First-principles data

hexagonal Zn7Sr3Ba2 in P-62m, hexagonal was studied in DFT (r2SCAN), where its μ_0M_s equals 0.017 T and its spin polarization ratio at the Fermi level equals -27 %.